Computed values

1. BaMgPt2O6 (space group P63/mcm): r2SCAN meta-GGA total magnetic moment per formula unit 0.00 Bohr magnetons
2. orthorhombic Mg<sub>15</sub>Hf<sub>48</sub>FeN<sub>16</sub> (space group Fmm2): r2SCAN meta-GGA total magnetic moment per formula unit 0.00 Bohr magnetons
3. Rb3CuSe2 (space group R-3c): r2SCAN+rVV10 total magnetic moment per formula unit 0.00 Bohr magnetons
4. monoclinic PtSeO<sub>3</sub> (space group C2/m): r2SCAN+rVV10 total magnetic moment per formula unit 0.00 Bohr magnetons
5. orthorhombic Pb<sub>2</sub>IBr<sub>2</sub>Cl (space group Pmc2<sub>1</sub>): optB88-vdW total magnetic moment per formula unit 0.00 Bohr magnetons
6. Lu6Ni8Zn15 (space group Fm-3m): GGA-PBE total magnetic moment per formula unit 0.00 Bohr magnetons
7. skutterudite Co<sub>2</sub>Ge<sub>3</sub>Te<sub>3</sub>: rev-vdW-DF2 total magnetic moment per formula unit 0.00 Bohr magnetons
8. Ni2ZnGa (space group P4/mmm): r2SCAN meta-GGA total magnetic moment per formula unit 0.00 Bohr magnetons